First-principles data

Mn1 Ni5 Rh1 Ta1 (space group Pmmm, No. 47), -1.6% uniaxial deformation along [010]
functional: r2SCAN meta-GGA
lattice constant a: 3.687 Å
lattice constant b: 5.054 Å
lattice constant c: 5.172 Å
density: 10.89 g/cm³
mean distance to the nearest neighbour: 2.495 Å
shortest distance from Mn to its first shell of neighbours: 2.527 Å